DFT results

DFT-r2SCAN run on tetragonal MoCr2Ni9 in P4/mmm, No. 123 finished: energy above hull (E_hull) = 41 meV atom⁻¹, cohesive energy Ec = 4.52 eV atom⁻¹, electronic density of states at the Fermi level N(EF) = 0.86 per eV per atom, γ_bare = 24.2 mJ/(mol K²), crystal density = 8.94 g/cm^3
PBEsol+DMFT run on monoclinic CoPt3Al2 in Cm, No. 8 finished: Sommerfeld coefficient γ = 14.778 mJ/(mol K²)
PBEsol+DMFT run on trigonal Ti6Sn2O in P-3m1, No. 164 finished: Sommerfeld coefficient γ = 29.502 mJ/(mol K²)
DFT-PBEsol run on orthorhombic Ga2S2Se in Imm2, No. 44 finished: lowest zone-center optical phonon frequency (negative if imaginary) = 42.68 1/cm, isotropically averaged linear thermal expansion coefficient (TEC) at 300 K = 9.060 ppm/K, average Grüneisen parameter at 300 K = 0.546, heat capacity at 300 K under constant pressure = 114.05 J/(mol K), entropy at 298.15 K = 158.40 J/(mol K)
DFT-r2SCAN run on tetragonal MgNi7P2 in I4/mmm, No. 139 finished: energy above hull (E_hull) = 83 meV atom⁻¹, cohesive energy Ec = 4.48 eV atom⁻¹, electronic density of states at the Fermi level N(EF) = 0.41 per eV per atom, γ_bare = 9.7 mJ/(mol K²), crystal density = 7.07 g/cm^3
a learned potential, quasi-harmonic to first order, at constant pressure, without any electrons' part, on a structure that the potential relaxed and DFT didn't run on cubic LiBeTiF7 in P2_13, No. 198 finished: MLIP-predicted specific heat at constant pressure at 300 K = 188 J/(mol K)
r2SCAN+rVV10 run on DyAgTe2 in P-421m finished: 50 K vibrational entropy = 40.0 J/(mol K), 100 K vibrational entropy = 90.4 J/(mol K), 200 K vibrational entropy = 153.2 J/(mol K), 298 K vibrational entropy = 192.0 J/(mol K), 600 K vibrational entropy = 261.2 J/(mol K), 1000 K vibrational entropy = 312.0 J/(mol K)
DFT-r2SCAN run on orthorhombic Sc3P2 in Pnma, No. 62 finished: energy above hull (E_hull) = 0.0 meV atom⁻¹, cohesive energy Ec = 5.20 eV atom⁻¹, electronic density of states at the Fermi level N(EF) = 0.51 per eV per atom, γ_bare = 6.05 mJ/(mol K²), crystal density = 3.46 g/cm^3
DFT-r2SCAN run on orthorhombic LaPtGa2 in Cmcm, No. 63 finished: energy above hull (E_hull) = 45 meV atom⁻¹, cohesive energy Ec = 4.79 eV atom⁻¹, electronic density of states at the Fermi level N(EF) = 0.68 per eV per atom, γ_bare = 6.36 mJ/(mol K²), crystal density = 9.39 g/cm^3, DFT+SOC formation energy = -0.962 eV atom⁻¹
PBEsol+DMFT run on tetragonal Fe5B2Si in I4/mcm, No. 140, 3 GPa finished: Sommerfeld coefficient γ = 69.272 mJ/(mol K²)
r2SCAN, harmonic, at constant volume run on Ag2CdSiTe4 in I-4 finished: harmonic heat capacity at 298 K by r2SCAN = 191.2 J/(mol K)
DFT-r2SCAN run on cubic Ag7Al in Fm-3m, No. 225 finished: energy above hull (E_hull) = 20 meV atom⁻¹, cohesive energy Ec = 2.98 eV atom⁻¹, electronic density of states at the Fermi level N(EF) = 0.24 per eV per atom, γ_bare = 4.40 mJ/(mol K²), crystal density = 9.56 g/cm^3
DFT-r2SCAN run on tetragonal Mn2CuSb3 in P-4m2, No. 115 finished: energy above hull (E_hull) = 161 meV atom⁻¹, cohesive energy Ec = 2.99 eV atom⁻¹, electronic density of states at the Fermi level N(EF) = 0.52 per eV per atom, γ_bare = 7.32 mJ/(mol K²), crystal density = 7.74 g/cm^3, DFT+SOC formation energy = 0.008 eV atom⁻¹
DFT-r2SCAN run on AgCrZrS4 in Imma finished: 50 K vibrational entropy = 25.2 J/(mol K), 100 K vibrational entropy = 70.0 J/(mol K), 200 K vibrational entropy = 151.2 J/(mol K), 298 K vibrational entropy = 211.4 J/(mol K), 600 K vibrational entropy = 326.9 J/(mol K), 1000 K vibrational entropy = 415.1 J/(mol K)
PBEsol+DMFT run on B27 titanium monosilicide (TiSi) finished: Sommerfeld coefficient γ = 1.336 mJ/(mol K²)
PBEsol+DMFT run on TiV2, (110) slab, ca. 9 Å thick, outermost titanium exchanged for hafnium finished: Sommerfeld coefficient γ = 12.327 mJ/(mol K²)